Simulation summary

formula & symmetry & system & theory & remark & result \\
\hline
Pb2ZrTiO6 & R3m & Cu on Ti's site & r²SCAN with HSE06 band edges & - & trap level Et − Ev (1-/2-) 1.48 eV; trap depth Ec − Et (1-/2-) 2.40 eV; trap level Et − Ev (2-/3-) 2.55 eV; trap depth Ec − Et (2-/3-) 1.33 eV \\
orthorhombic ordered Sn0.5Ge0.5O2 & Cmmm & interstitial Ge & r²SCAN with HSE06 band edges & further charges may be stable & trap level Et − Ev (4+/2+) 2.25 eV; trap depth Ec − Et (4+/2+) 0.72 eV; trap level Et − Ev (2+/1+) 2.89 eV; trap depth Ec − Et (2+/1+) 0.08 eV; trap level Et − Ev (1+/0) 2.95 eV; trap depth Ec − Et (1+/0) 0.02 eV \\
InGaZnO4 & P2/m & Li on Zn's site next to a vacancy of Zn, an ordered alloy & HSE06 & the host may rearrange around Li_Zn–v_Zn(0) & trap level Et − Ev (0/2-) 1.63 eV; trap depth Ec − Et (0/2-) 1.35 eV \\
4H-carborundum & - & substitutional B impurity at the C site complexed with a substitutional P impurity at the C site & HSE06 & - & trap level Et − Ev (1+/0) 0.41 eV; trap depth Ec − Et (1+/0) 2.73 eV \\
w-aluminium nitride & - & substitutional Li impurity at the Al site complexed with a substitutional Li impurity at the Al site & HSE06 & Li_Al–Li_Al can rearrange into a lower defect & trap level Et − Ev (1-/2-) 1.72 eV; trap depth Ec − Et (1-/2-) 3.88 eV; trap level Et − Ev (2-/3-) 2.20 eV; trap depth Ec − Et (2-/3-) 3.40 eV \\
cubic indium digermanate & - & antisite In on the Ge sublattice & HSE06 & - & trap level Et − Ev (1+/1-) 1.27 eV; trap depth Ec − Et (1+/1-) 1.81 eV \\
Cu2MgGeTe4 & I-42m & F on Te's site & r²SCAN+rVV10 with HSE06 band edges & - & trap level Et − Ev (1+/1-) 0.25 eV; trap depth Ec − Et (1+/1-) 0.63 eV \\
Ba4SeS3 & Cmmm & Cl on S's site, site 4e at 0.25 0.25 0 & HSE06 & further charges may be stable & trap level Et − Ev (1+/0) 2.96 eV; trap depth Ec − Et (1+/0) 0.04 eV \\
α-quartz silicon(IV) oxide & - & substitutional Mg impurity at the Si site complexed with K at an interstitial site & PBE0 & - & trap level Et − Ev (0/1-) 2.63 eV \\
monoclinic AlICl6 & P21 & substitutional Se impurity at the Cl site, 2a site at (0.31, 0.71, 0.47) & r²SCAN+rVV10 with HSE06 band edges & further charges may be stable & trap level Et − Ev (0/1-) 2.10 eV; trap depth Ec − Et (0/1-) 1.33 eV \\
amorphous Ga2O3 & - & interstitial Cu, mean over sites & r2SCAN & the same calculation in HSE06 failed its lab check; a learned potential made the glass & trap level Et − Ev (3+/2+) -0.47 eV; trap level Et − Ev (2+/1+) 1.19 eV; trap level Et − Ev (1+/1-) 3.19 eV \\
ZrS3 & Cmcm & P on S's site, site 8g at 0.2 0.91 0.25 & r²SCAN+rVV10 with HSE06 band edges & - & trap level Et − Ev (3+/2+) 0.21 eV; trap depth Ec − Et (3+/2+) 1.61 eV; trap level Et − Ev (2+/1+) 0.28 eV; trap depth Ec − Et (2+/1+) 1.55 eV; trap level Et − Ev (1+/0) 0.72 eV; trap depth Ec − Et (1+/0) 1.10 eV \\
beta-trisilicon tetranitride & P63/m & substitutional Al impurity at the Si site complexed with a substitutional Ge impurity at the Si site & PBE0 & - & trap level Et − Ev (0/1-) 0.96 eV \\
monoclinic Ca3HfZr2N6 & C2/m & antisite Ca on the Zr sublattice & r²SCAN with HSE06 band edges & further charges may be stable & trap level Et − Ev (0/1-) 0.00 eV; trap depth Ec − Et (0/1-) 1.41 eV; trap level Et − Ev (1-/2-) 0.01 eV; trap depth Ec − Et (1-/2-) 1.41 eV \\
orthorhombic Y3GaS6 & Cmc21 & antisite S on the Ga sublattice & r²SCAN with HSE06 band edges & - & trap level Et − Ev (1-/3-) 1.98 eV; trap depth Ec − Et (1-/3-) 1.12 eV \\
W7MoSe16 & P-6m2 & F on Se's site, site 6n at 0.5 0.5 0.37 & r²SCAN+rVV10 with HSE06 band edges & - & trap level Et − Ev (1+/0) 0.60 eV; trap depth Ec − Et (1+/0) 0.89 eV; trap level Et − Ev (0/1-) 1.42 eV; trap depth Ec − Et (0/1-) 0.07 eV \\